DFT results

Calculations on Cd2Na14O9 (P-3, trigonal) with DFT (r2SCAN) yield a Vzz at the Cd nucleus of -1.01 ×10²¹ V/m² and an asymmetry parameter of the electric field gradient at Cd of 0.00. With DFT (r2SCAN), we obtain for PdMgBi2O6 (P21/c, monoclinic) a Vzz at the Bi nucleus of -13.3 ×10²¹ V/m², an asymmetry parameter of the electric field gradient at Bi of 0.96, a modulus of the bismuth nuclear quadrupole coupling e²Qq/h of 136 MHz, a highest nuclear quadrupole resonance frequency of bismuth of 20.8 MHz, a Vzz at the Mg nucleus of -0.68 ×10²¹ V/m² and an asymmetry parameter of the electric field gradient at Mg of 0.99.